Computed values

When Ti5AgZn4 (P4/mmm) is calculated with r²SCAN, the energy above the hull (EAH) is 23 meV per atom, the cohesive energy (E_coh) is 3.42 eV per atom, the total DOS at the Fermi energy is 0.52 per eV per atom, the Sommerfeld constant without mass enhancement is 12.3 mJ/(mol K²) and the ρ is 6.44 g/cc.
When MoW3Co2Ni8Cu2 (I4/mmm) is calculated with PBEsol+DMFT, the Sommerfeld constant is 95.62 mJ/(mol K²).
We ran r2SCAN+rVV10 on Nb2VTe2Se4 (P3m1) and found that its energy above the hull (EAH) is 97 meV per atom, its cohesive energy (E_coh) is 4.60 eV per atom, its total DOS at the Fermi energy is 0.28 per eV per atom, its Sommerfeld constant without mass enhancement is 5.94 mJ/(mol K²), its ρ is 6.12 g/cc and its heat of formation with spin-orbit effects included is -0.790 eV per atom.
Measurements on Nb0.6Mo0.4 (alloy, bcc, Im-3m) find a Sommerfeld coefficient of 2.87 mJ/(mol K²). When Nb3Mo2 intermetallic (I4/mmm) is calculated with r²SCAN, the energy above the hull (EAH) is 0.0 meV per atom, the cohesive energy (E_coh) is 6.23 eV per atom, the total DOS at the Fermi energy is 0.63 per eV per atom, the Sommerfeld constant without mass enhancement is 7.40 mJ/(mol K²) and the ρ is 9.23 g/cc.
When calcium chromium carbide (CaCrC) (P4/nmm) is calculated with r2SCAN+rVV10, the energy above the hull (EAH) is 125 meV per atom, the cohesive energy (E_coh) is 4.60 eV per atom, the total DOS at the Fermi energy is 0.44 per eV per atom, the Sommerfeld constant without mass enhancement is 3.12 mJ/(mol K²) and the ρ is 3.57 g/cc.
When ruthenium bismuth oxide (Ru2BiO6) (P-31m) (+1% biaxial strain in the (0001) plane) is calculated with PBEsol+DMFT, the Sommerfeld constant is 64.350 mJ/(mol K²).
When SrMgRh (I4/mmm) is calculated with r²SCAN, the energy above the hull (EAH) is 46 meV per atom, the cohesive energy (E_coh) is 3.27 eV per atom, the total DOS at the Fermi energy is 0.45 per eV per atom, the Sommerfeld constant without mass enhancement is 3.15 mJ/(mol K²) and the ρ is 4.89 g/cc.
When Zr5Mn4Al intermetallic (Pmmm) is calculated with r²SCAN, the energy above the hull (EAH) is 120 meV per atom, the cohesive energy (E_coh) is 4.60 eV per atom, the total DOS at the Fermi energy is 0.70 per eV per atom, the Sommerfeld constant without mass enhancement is 16.6 mJ/(mol K²) and the ρ is 6.17 g/cc.
We ran r²SCAN on V3S4 (P63/m) and found that its constant-pressure heat capacity at 300 K is 157.5 J/(mol K), its heat capacity per unit mass at 300 K is 0.560 J/(g K) and its electronic contribution to the heat capacity is 2.1 J/(mol K).
When Nb3WTe6Se2 (Imm2) is calculated with r2SCAN+rVV10, the energy above the hull (EAH) is 51 meV per atom, the cohesive energy (E_coh) is 4.61 eV per atom, the total DOS at the Fermi energy is 0.37 per eV per atom, the Sommerfeld constant without mass enhancement is 10.4 mJ/(mol K²), the ρ is 7.57 g/cc and the heat of formation with spin-orbit effects included is -0.506 eV per atom.
We ran r²SCAN on lanthanum palladium oxide (LaPd2O4) (I41/a) and found that its energy above the hull (EAH) is 0.0 meV per atom, its cohesive energy (E_coh) is 5.12 eV per atom, its total DOS at the Fermi energy is 0.54 per eV per atom, its Sommerfeld constant without mass enhancement is 8.96 mJ/(mol K²) and its ρ is 7.61 g/cc.
When A15 Mo3Si is calculated with PBEsol+DMFT, the Sommerfeld constant is 4.932 mJ/(mol K²).
We ran PBEsol+DMFT on Hf3VS8 (R-3m) and found that its Sommerfeld constant is 34.57 mJ/(mol K²).
We ran PBEsol+DMFT on Fe5B2Si (I4/mcm) and found that its Sommerfeld constant is 74.736 mJ/(mol K²).
When Sr2Pd4GeBi3 (P-4m2) is calculated with r²SCAN, the energy above the hull (EAH) is 68 meV per atom, the cohesive energy (E_coh) is 3.68 eV per atom, the total DOS at the Fermi energy is 0.52 per eV per atom, the Sommerfeld constant without mass enhancement is 12.2 mJ/(mol K²), the ρ is 8.94 g/cc and the heat of formation with spin-orbit effects included is -0.574 eV per atom.
When a (110) film of HfFeRhAl (about 9 Å thick) is calculated with PBEsol+DMFT, the Sommerfeld constant is 11.028 mJ/(mol K²).